DFT results

According to DFT-r2SCAN, Sn3Cd2SeTe4 (R3m) has a DOS within ~0.2 eV of E_F of 0.063 states/eV per atom.